Simulation summary

Crystal  Space group  Case  Functional  Remark  Defect formation enthalpy ΔHf [eV]
Y4CNSe2  P2/m  neutral point defect V(N), 32-atom simulation cell, with respect to the elemental phases  PET-MAD-S 1.6 (machine-learned potential)  -  4.09
TaTiGe  P31m  neutral point defect V(Ge) (9-fold site), 27-atom simulation cell, with respect to the elemental phases  DFT-HSE06  doubtful: it includes the strain energy of another functional's geometry  3.13
MnAsSe4  -  neutral point defect V(Mn) in a sheet, 36-atom simulation cell, with respect to the elemental phases  DFT-HSE06  doubtful: it includes the strain energy of another functional's geometry  4.75
La4Si2O7Se3  I4_1/amd  neutral point defect V(Se), 4a position, fractional coordinates 0, 0.75, 0.12, selenium-rich environment  DFT-r2SCAN  -  4.40
diplatinum silicide  P-62m  neutral point defect V(Pt), platinum-rich environment, lattice site 3f at (x, y, z) = (0.38, 0, 0)  DFT-r2SCAN  Another defect let the crystal relax to a form that is 15 meV per atom lower, so the crystal is unstable at 0 K, and these numbers are for the undistorted form  0.46
Ga2Nb3ZrC2  P3m1  neutral point defect V(Zr), Zr-rich limit  DFT-r2SCAN  -  4.22
Sc2Cr4Si5  Ibam  neutral Cr vacancy, site 8g at 0 0.31 0.25, Cr-rich  DFT-r2SCAN  -  1.40
PtPdGe  P4/nmm  neutral point defect O(i), 24-atom simulation cell, with respect to the elemental phases  DFT-HSE06  doubtful: it includes the strain energy of another functional's geometry  0.26